First-principles data

Calculations on monoclinic K₃Nb₂S₁₁ (No. 15) with r2SCAN+rVV10 yield an average QTAIM charge of K of 0.85 e, an average QTAIM charge of Nb of 1.93 e and an average QTAIM charge of S of -0.58 e.

Calculations on orthorhombic BaCu(CO₃)F₂ (No. 57) with r2SCAN yield an average QTAIM charge of Ba of 1.74 e, an average QTAIM charge of Cu of 1.28 e, an average QTAIM charge of C of 2.38 e, an average QTAIM charge of O of -1.28 e and an average QTAIM charge of F of -0.78 e.

With r2SCAN+rVV10, we obtain for monoclinic Cs₃Al₂As₃ (No. 11) an average QTAIM charge of Cs of 0.72 e, an average QTAIM charge of Al of 1.99 e and an average QTAIM charge of As of -2.04 e.

With r2SCAN, we obtain for TaMn3Pt12 (P4/mmm) an average QTAIM charge of Ta of 1.88 e, an average QTAIM charge of Mn of 1.12 e and an average QTAIM charge of Pt of -0.44 e.

Calculations on VIrGe (P-6m2) with r2SCAN yield an average QTAIM charge of V of 1.16 e, an average QTAIM charge of Ir of -1.17 e and an average QTAIM charge of Ge of 0.01 e.

With r2SCAN, we obtain for tetragonal BaAu₃Ga (No. 107) an average QTAIM charge of Ba of 1.39 e, an average QTAIM charge of Au of -0.63 e and an average QTAIM charge of Ga of 0.51 e.

With r2SCAN, we obtain for tetragonal La₁₄YZr (No. 123) an average QTAIM charge of La of 0.05 e, an average QTAIM charge of Y of 0.23 e and an average QTAIM charge of Zr of -0.93 e.

With r2SCAN, we obtain for Mg2Ni2Zn (Immm) an average QTAIM charge of Mg of 1.55 e, an average QTAIM charge of Ni of -1.36 e and an average QTAIM charge of Zn of -0.38 e.

With r2SCAN+rVV10, we obtain for orthorhombic TlAuSe (No. 74) an average QTAIM charge of Tl of 0.57 e, an average QTAIM charge of Au of -0.14 e and an average QTAIM charge of Se of -0.43 e.

Calculations on tetragonal Sr₂Pt₄GaAs₃ (No. 115) with r2SCAN yield an average QTAIM charge of Sr of 1.43 e, an average QTAIM charge of Pt of -0.81 e, an average QTAIM charge of Ga of 0.54 e and an average QTAIM charge of As of -0.05 e.

With r2SCAN, we obtain for triclinic Ge₂O₃F₂ (No. 2) an average QTAIM charge of Ge of 2.63 e, an average QTAIM charge of O of -1.26 e and an average QTAIM charge of F of -0.74 e.

With r2SCAN, we obtain for CaNiGa3 (I4mm) an average QTAIM charge of Ca of 1.39 e, an average QTAIM charge of Ni of -0.72 e and an average QTAIM charge of Ga of -0.22 e.

With r2SCAN, we obtain for tetragonal Am₄S₇ (No. 111) an average QTAIM charge of Am of 1.71 e and an average QTAIM charge of S of -0.98 e.

Calculations on monoclinic C₄H₆O₇Sr (No. 4) with r2SCAN+rVV10 yield an average QTAIM charge of Sr of 1.70 e, an average QTAIM charge of H of 0.44 e, an average QTAIM charge of C of 1.13 e and an average QTAIM charge of O of -1.27 e.

Calculations on tetragonal MgPd₈ (No. 139) with r2SCAN yield an average QTAIM charge of Mg of 1.62 e and an average QTAIM charge of Pd of -0.20 e.

Calculations on triclinic C₁₁H₁₉Cl₂FeN₂PS (No. 2) with r2SCAN+rVV10 yield an average QTAIM charge of N of -1.49 e, an average QTAIM charge of H of 0.07 e, an average QTAIM charge of Fe of 1.24 e, an average QTAIM charge of C of 0.02 e, an average QTAIM charge of P of 2.53 e and an average QTAIM charge of S of -0.90 e.

Calculations on ZrAtBr3 (Cc) with r2SCAN+rVV10 yield an average QTAIM charge of Zr of 2.13 e, an average QTAIM charge of At of -0.36 e and an average QTAIM charge of Br of -0.59 e.

With r2SCAN, we obtain for orthorhombic LiSb₃O₄Br₂ (No. 38) an average QTAIM charge of Li of 0.92 e, an average QTAIM charge of Sb of 1.92 e, an average QTAIM charge of O of -1.32 e and an average QTAIM charge of Br of -0.69 e.

With r2SCAN, we obtain for orthorhombic Cu₆Au₅In (No. 65) an average QTAIM charge of Cu of 0.27 e, an average QTAIM charge of Au of -0.45 e and an average QTAIM charge of In of 0.61 e.

With r2SCAN, we obtain for rhombohedral Sc₂TeS (No. 160) an average QTAIM charge of Sc of 1.55 e, an average QTAIM charge of Te of -1.30 e and an average QTAIM charge of S of -1.79 e.

With r2SCAN, we obtain for hexagonal Hf₃Ni₂CuAl₃ (No. 189) an average QTAIM charge of Hf of 1.51 e, an average QTAIM charge of Ni of -2.27 e, an average QTAIM charge of Cu of -2.89 e and an average QTAIM charge of Al of 0.97 e.

With r2SCAN, we obtain for monoclinic Cu₄Au₃Ga₂ (No. 12) an average QTAIM charge of Cu of 0.16 e, an average QTAIM charge of Au of -0.59 e and an average QTAIM charge of Ga of 0.56 e.

Calculations on monoclinic BaMgTiF₇ (No. 14) with r2SCAN+U yield an average QTAIM charge of Ba of 1.77 e, an average QTAIM charge of Mg of 1.79 e, an average QTAIM charge of Ti of 2.20 e and an average QTAIM charge of F of -0.82 e.

With r2SCAN+rVV10, we obtain for C6H14ClEuN10O7 (P-1) an average QTAIM charge of Eu of 2.24 e, an average QTAIM charge of C of 1.25 e, an average QTAIM charge of O of -1.27 e, an average QTAIM charge of N of -0.62 e, an average QTAIM charge of H of 0.44 e and an average QTAIM charge of Cl of -0.75 e.

With r2SCAN, we obtain for tetragonal BaSr₂In₂ (No. 127) an average QTAIM charge of Ba of 0.69 e, an average QTAIM charge of Sr of 1.27 e and an average QTAIM charge of In of -1.61 e.

Calculations on rhombohedral sodium hexabromoplatinate (No. 148) with r2SCAN+rVV10 yield an average QTAIM charge of Na of 0.87 e, an average QTAIM charge of Pt of 0.66 e and an average QTAIM charge of Br of -0.40 e.

Calculations on trigonal Sr₉Bi₃N₂ (No. 164) with r2SCAN+rVV10 yield an average QTAIM charge of Sr of 1.26 e, an average QTAIM charge of Bi of -2.16 e and an average QTAIM charge of N of -2.01 e.

Calculations on tetragonal ZrRu₃Al₂ (No. 123) with r2SCAN yield an average QTAIM charge of Zr of 1.54 e, an average QTAIM charge of Ru of -1.77 e and an average QTAIM charge of Al of 1.88 e.

Calculations on orthorhombic Nb₂Pt₃S₈ (No. 55) with r2SCAN yield an average QTAIM charge of Pt of 0.20 e, an average QTAIM charge of Nb of 1.90 e and an average QTAIM charge of S of -0.55 e.

With r2SCAN+U, we obtain for tetragonal CuCrTeO₆ (No. 102) an average QTAIM charge of Cu of 1.49 e, an average QTAIM charge of Cr of 2.00 e, an average QTAIM charge of Te of 3.46 e and an average QTAIM charge of O of -1.16 e.

Calculations on Sr3PtIn (C2/m) with r2SCAN yield an average QTAIM charge of Sr of 1.20 e, an average QTAIM charge of Pt of -1.81 e and an average QTAIM charge of In of -1.79 e.

Calculations on Mg13Ir3 (R-3c) with r2SCAN yield an average QTAIM charge of Mg of 1.36 e and an average QTAIM charge of Ir of -5.90 e.